CuAlP$_{2}$Se$_{6}$ (R3), vacant P site ($\mathrm{Va_{P}}$), Wyckoff position 3a (0, 0, 0.78) by r2SCAN+rVV10 with HSE06 band edges → (2-/3-) thermodynamic transition level above the valence band edge 2.26 eV, (2-/3-) thermodynamic transition level below the conduction band edge 0.00 eV
LiTa3O8 (C2/c), Mg on Li's site by r2SCAN with HSE06 band edges (remark: further charges may be stable) → (+/0) thermodynamic transition level above the valence band edge 4.68 eV, donor ionization energy (+/0) 0.26 eV
ordered Ga$_{0.2}$Al$_{0.8}$Sb (Imm2), H at an interstitial site ($\mathrm{H_{i}}$) by r2SCAN+rVV10 with HSE06 band edges → (+/-) thermodynamic transition level above the valence band edge 0.55 eV, (+/-) thermodynamic transition level below the conduction band edge 1.05 eV
LuTaO$_{4}$ (lutetium orthotantalate) (I4$_{1}$/a), Cl on the O site ($\mathrm{Cl_{O}}$) by HSE06 (remark: further charges may be stable) → (+/-) thermodynamic transition level above the valence band edge 4.65 eV, (+/-) thermodynamic transition level below the conduction band edge 1.36 eV
ordered BaSe$_{0.8}$S$_{0.2}$ (Immm), N on the S site ($\mathrm{N_{S}}$) by r2SCAN+rVV10 with HSE06 band edges → acceptor ionization energy (0/-) 1.76 eV, (0/-) thermodynamic transition level below the conduction band edge 1.07 eV
Sr$_{2}$MgSb$_{2}$ (Cmc2$_{1}$), Te on the Sb site ($\mathrm{Te_{Sb}}$), Wyckoff position 4a (0, 0.44, 0.79) by r2SCAN+rVV10 with HSE06 band edges → (+/0) thermodynamic transition level above the valence band edge 1.34 eV, donor ionization energy (+/0) 0.02 eV
Hg2CdS3 (Cc), Hg vacancy, site 4a at 0 0.25 0.5 by HSE06 (remark: further charges may be stable) → (4+/2+) thermodynamic transition level above the valence band edge 0.38 eV, (4+/2+) thermodynamic transition level below the conduction band edge 0.57 eV, (2+/0) thermodynamic transition level above the valence band edge 0.51 eV, (2+/0) thermodynamic transition level below the conduction band edge 0.44 eV, (0/2-) thermodynamic transition level above the valence band edge 0.77 eV, (0/2-) thermodynamic transition level below the conduction band edge 0.19 eV
KCa$_{4}$(BO$_{3}$)$_{3}$ (Ama2), N on the O site ($\mathrm{N_{O}}$), Wyck. 8c, x/a = 0.03, y/b = 0.4, z/c = 0.29 by HSE06 → (+/0) thermodynamic transition level above the valence band edge 0.65 eV, donor ionization energy (+/0) 5.83 eV, acceptor ionization energy (0/-) 2.46 eV, (0/-) thermodynamic transition level below the conduction band edge 4.02 eV
ordered Ga$_{0.5}$Al$_{0.5}$N (Pmc2$_{1}$), N on the Al site ($\mathrm{N_{Al}}$) by r2SCAN with HSE06 band edges → (2+/+) thermodynamic transition level above the valence band edge 1.04 eV, (2+/+) thermodynamic transition level below the conduction band edge 3.34 eV, (+/0) thermodynamic transition level above the valence band edge 2.31 eV, donor ionization energy (+/0) 2.07 eV, acceptor ionization energy (0/-) 2.48 eV, (0/-) thermodynamic transition level below the conduction band edge 1.90 eV
Sr$_{3}$Ge$_{2}$B$_{6}$O$_{16}$ (P$\bar{1}$), F on the O site ($\mathrm{F_{O}}$), Wyckoff 2i, at 0.19 0.32 0.99 in direct coordinates by HSE06 → (+/-) thermodynamic transition level above the valence band edge 4.75 eV, (+/-) thermodynamic transition level below the conduction band edge 1.86 eV
rutile GeO2 (P42/mnm), N on O's site next to Si on Ge's site by HSE06 → acceptor ionization energy (0/-) 2.43 eV, (0/-) thermodynamic transition level below the conduction band edge 1.31 eV
NaPrTe$_{2}$ (Fd$\bar{3}$m), Sb on the Te site ($\mathrm{Sb_{Te}}$) by HSE06 (remark: further charges may be stable; 4f levels left out) → (3+/+) thermodynamic transition level above the valence band edge 0.10 eV, (3+/+) thermodynamic transition level below the conduction band edge 1.52 eV, (+/0) thermodynamic transition level above the valence band edge 0.37 eV, donor ionization energy (+/0) 1.26 eV, acceptor ionization energy (0/-) 0.60 eV, (0/-) thermodynamic transition level below the conduction band edge 1.02 eV
CaV$_{2}$O$_{6}$ (calcium metavanadate) (C2/m), Ni on the vanadium site ($\mathrm{Ni_{V}}$) by HSE06 → (-/2-) thermodynamic transition level above the valence band edge 3.57 eV, (-/2-) thermodynamic transition level below the conduction band edge 0.94 eV
NaP (sodium monophosphide) (P2$_{1}$2$_{1}$2$_{1}$), Si on the P site ($\mathrm{Si_{P}}$), Wyckoff position 4a (0.15, 0.18, 0.12) by r2SCAN with HSE06 band edges → (+/0) thermodynamic transition level above the valence band edge 0.16 eV, donor ionization energy (+/0) 1.39 eV, acceptor ionization energy (0/-) 0.67 eV, (0/-) thermodynamic transition level below the conduction band edge 0.88 eV
Y$_{2}$TeSe$_{2}$ (Immm), Br on the Se site ($\mathrm{Br_{Se}}$) by HSE06 → (+/0) thermodynamic transition level above the valence band edge 2.11 eV, donor ionization energy (+/0) 0.03 eV
ordered ZnTe$_{0.5}$Se$_{0.5}$ (Cm), Te on the Zn site ($\mathrm{Te_{Zn}}$), Wyckoff position 2a (0.24, 0, 0.75) by DD-RSH-CAM → (-/2-) thermodynamic transition level above the valence band edge 1.95 eV, (-/2-) thermodynamic transition level below the conduction band edge 0.65 eV
ordered Ge$_{0.25}$Si$_{0.75}$O$_{2}$ (P3$_{2}$21), P on the Si site ($\mathrm{P_{Si}}$), Wyckoff position 3a (0.73, 0, 2/3) by r2SCAN with HSE06 band edges → (+/-) thermodynamic transition level above the valence band edge 5.17 eV, (+/-) thermodynamic transition level below the conduction band edge 1.80 eV
Rb$_{2}$Cd(SeO$_{3}$)$_{2}$ (R$\bar{3}$m), native Cd interstitial ($\mathrm{Cd_{i}}$) by HSE06 (remark: further charges may be stable) → (2+/0) thermodynamic transition level above the valence band edge 2.70 eV, (2+/0) thermodynamic transition level below the conduction band edge 2.74 eV
Bi$_{3}$ScO$_{6}$ (R$\bar{3}$), N on the O site ($\mathrm{N_{O}}$), 18f site at (0.02, 0.17, 0.88) by HSE06 (remark: further charges may be stable) → (+/-) thermodynamic transition level above the valence band edge 1.00 eV, (+/-) thermodynamic transition level below the conduction band edge 2.47 eV
Zn3Se2S (Cc), S on Zn's site, site 4a at 0.02 0.42 0.01 by DD-RSH-CAM → (2+/+) thermodynamic transition level above the valence band edge 0.37 eV, (2+/+) thermodynamic transition level below the conduction band edge 2.94 eV, (+/0) thermodynamic transition level above the valence band edge 0.80 eV, donor ionization energy (+/0) 2.51 eV, acceptor ionization energy (0/-) 2.02 eV, (0/-) thermodynamic transition level below the conduction band edge 1.30 eV
ZrS$_{2}$ (zirconium disulphide) (R$\bar{3}$m), H at an interstitial site ($\mathrm{H_{i}}$) by HSE06 → (+/0) thermodynamic transition level above the valence band edge 1.62 eV, donor ionization energy (+/0) 0.02 eV
beta-trisilicon tetranitride, complex formed by C on the Si site and a vacant N site ($\mathrm{C_{Si}}$–$\mathrm{Va_{N}}$) by PBE0 (remark: C_Si–v_N can rearrange into a lower defect) → (3+/+) thermodynamic transition level above the valence band edge 1.17 eV, (+/0) thermodynamic transition level above the valence band edge 3.49 eV, acceptor ionization energy (0/-) 4.05 eV, (-/2-) thermodynamic transition level above the valence band edge 4.31 eV
Ba$_{2}$BiInSe$_{5}$ (Cmc2$_{1}$), vacant In site ($\mathrm{Va_{In}}$) by HSE06 → (3+/+) thermodynamic transition level above the valence band edge 0.33 eV, (3+/+) thermodynamic transition level below the conduction band edge 1.45 eV, (+/-) thermodynamic transition level above the valence band edge 0.86 eV, (+/-) thermodynamic transition level below the conduction band edge 0.92 eV, (-/3-) thermodynamic transition level above the valence band edge 1.21 eV, (-/3-) thermodynamic transition level below the conduction band edge 0.57 eV
C$_{9}$H$_{5}$N$_{3}$ (P2$_{1}$/c), vacant H site ($\mathrm{Va_{H}}$), crystallographic site 4e, x/a = 0.16, y/b = 0.6, z/c = 0.57 by r2SCAN+rVV10 with HSE06 band edges → (+/0) thermodynamic transition level above the valence band edge 1.42 eV, donor ionization energy (+/0) 1.71 eV